Formula  Symmetry  Case  Functional  Result
ScYBa2O5  Cmc2_1, #36  -  r²SCAN  largest electro-optic tensor element rij 1.93 pm/V; maximum electro-optic figure of merit n³r 15.5 pm/V; maximum electro-optic figure of merit n³r/ε (ε along the field) 0.91 pm/V
ordered ZnSiAs0.5P1.5  C2, #5  Nb_Si  DD-RSH-CAM  E(0/+) - E_VBM 0.56 eV; E_CBM - E(0/+) 1.37 eV; E(−/0) - E_VBM 1.44 eV; E_CBM - E(−/0) 0.50 eV
Ga8In3  Immm, #71  -  r²SCAN  CIELAB lightness 91; CIELAB red-green coordinate a* -1; CIELAB b* (+ yellow, − blue) -1; CIE 1976 a,b chroma 1
VInO3  C2, #5  -  r2SCAN+U  ΔEf -2.2 eV per atom
FeCdRbCl5  C2/c, #15  -  r2SCAN+U+rVV10  Vzz(Fe) 18.1 ×10²¹ V/m²; ηQ(Fe) 0.15
SnZnAg2S4  I-4, #82  Al_Sn, growth conditions most conducive to defect formation  r2SCAN with HSE06 band edges  defect formation energy ΔHD,q (q = +1, EF = EV) 1.35 eV; defect formation energy ΔHD,q (q = 0, EF = EV) 1.07 eV; defect formation energy ΔHD,q (q = -1, EF = EV) 1.15 eV
CaMgGeO4  Pnma  -  r²SCAN  bulk modulus 105 GPa
Ti2Pb2Rb2O7  P-3m1, #164  -  r²SCAN  E_hull 0.0 meV per atom; cohesive energy (E_coh) 5.21 eV per atom; mass density 5.11 g/cm^3; formation energy per atom including spin-orbit coupling -2.372 eV per atom